Calculated properties

NiAs-type cobalt monoantimonide (space group P6$_3$/mmc, hexagonal); r2SCAN; unit-cell volume (4 atoms) 65.99 Å³
SnSi7C8 (space group R3m); PBEsol; unit-cell volume (hexagonal axes, 48 atoms) 528.2 Å³
HfSnPtSe$_6$ (hafnium tin platinum selenide) (space group Cm, monoclinic); rVV10; unit-cell volume (Z = 2) 450.9 Å³; volume per atom 25.05 Å³
Ba2TiSnO6 (space group Fm-3m); SevenNet-l3i5 (machine-learned potential); unit-cell volume (Z = 4) 555.7 Å³
CaSnSe$_2$ (calcium tin selenide) (space group P4/mmm, tetragonal); PET-MAD-S 1.6 (machine-learned potential); unit-cell volume 107.4 Å³; number of formula units Z 1
aluminum monoselenide (AlSe) (space group R3m, rhombohedral); r²SCAN+rVV10; unit-cell volume (hexagonal axes) 299.8 Å³; number of formula units Z 6
Nb$_2$Sn intermetallic (space group Fmmm, orthorhombic); MACE-MPA-0 (machine-learned potential); unit-cell volume (12 atoms) 233.0 Å³; volume per atom 19.41 Å³
Ga$_2$CuLiSeS$_3$ (space group P1, triclinic); r²SCAN+rVV10; unit-cell volume (8 atoms) 157.3 Å³
Mg$_3$Si$_8$O$_{19}$ (space group C2/c, monoclinic); r2SCAN; unit-cell volume 1442 Å³; number of atoms in the cell 120
PbSi$_5$C$_6$ (space group P3m1, trigonal); GFN1-xTB (tight binding); unit-cell volume 146.0 Å³; number of formula units Z 1
BeO (space group P63mc); r2SCAN; unit-cell volume (8 atoms) 54.72 Å³
ZrMoTiTe$_6$ (zirconium molybdenum titanium telluride) (space group R3, rhombohedral); LDA (remark: doubtful); unit-cell volume (hexagonal axes) 690.3 Å³; number of atoms in the cell 27
K$_2$RbFrBr$_3$Cl (space group Pm, monoclinic); MS1; unit-cell volume 328.3 Å³; number of formula units Z 1
VW$_3$C$_2$Si$_2$ (space group P3m1, trigonal); PET-OMat-S (machine-learned potential); unit-cell volume (8 atoms) 100.5 Å³
CdSeO3 (space group Pnma); PBEsol; unit-cell volume 270.6 Å³; number of formula units Z 4
Sc$_2$HfTaO (scandium hafnium tantalum oxide) (space group P4/mmm, tetragonal); AM05; unit-cell volume (Z = 1) 83.52 Å³; volume per atom 16.70 Å³
Ru3Sb2 (space group P-3m1); optB86b-vdW; unit-cell volume (Z = 1) 89.64 Å³
ZnMg$_5$S$_5$Se (space group R3, rhombohedral); r2SCAN; unit-cell volume (hexagonal axes) 813.5 Å³; number of formula units Z 3
TaLi$_2$OF$_5$ (space group P3$_1$, trigonal); PBE; unit-cell volume (27 atoms) 305.4 Å³
calcium tungstate (CaWO$_4$) (space group P2/c, monoclinic); r2SCAN; unit-cell volume 152.9 Å³; number of formula units Z 2
La$_2$Pd$_9$Al$_8$ intermetallic (space group R-3m, rhombohedral); PBE; unit-cell volume (hexagonal axes, 57 atoms) 981.5 Å³
AlMoO$_3$ (aluminum molybdenum oxide) (space group P6$_3$/mmc, hexagonal); r²SCAN+U; unit-cell volume 105.7 Å³; number of formula units Z 2
rutile-type silica; PBEsol; unit-cell volume (Z = 2) 47.19 Å³; volume per atom 7.864 Å³
titanium dioxide (TiO$_2$) (space group C222$_1$, orthorhombic); r2SCAN; unit-cell volume (24 atoms) 581.2 Å³